According to r2SCAN, tetragonal PbTiO3 has a volume of the conventional unit cell of 66.20 Å³ and a number of atoms in the cell of 5.